Simulation summary

BaPbSiO3(SeO3) (space group P1) was studied in r2SCAN, where its mass per unit volume equals 5.48 g cm⁻³ and its E_coh per atom equals 5.10 eV atom⁻¹.

Zr3MoN4 (space group P-6m2, #187) was studied in SevenNet-0 (machine-learned potential), where its lowest ω_opt(Γ) (< 0 if imaginary) equals 79.66 cm^-1.